Calculated properties

## Nd2PbO (space group I-42d)
hybrid DFT (HSE06) results
unit cell volume: 424.2 Å³
number of atoms in the cell: 16

## WSSe (space group P3m1)
r2SCAN+D3(BJ) results
cell volume V: 230.3 Å³
number of formula units Z: 4

## stannite Cu2CoSnS4
AM05 results
cell volume V: 299.0 Å³
number of formula units Z: 2

## TaCoNi (space group Imma)
SevenNet-l3i5 (machine-learned potential) results
cell volume (12 atoms): 152.8 Å³

## CoReO4 (space group Cmmm)
PET-OMAD-S (machine-learned potential) results
cell volume V: 114.9 Å³
number of formula units Z: 2

## rutile NbO2 (space group P42/mnm)
MACE-MPA-0 (machine-learned potential) results
cell volume (Z = 2): 73.36 Å³

## CaCrMoO6 (space group Cm)
MACE-MPA-0 (machine-learned potential) results
cell volume (Z = 2): 289.8 Å³

## PrPd4Ag (space group P4/mmm)
DFT (r2SCAN) results
unit-cell volume: 211.9 Å³
number of atoms in the cell: 12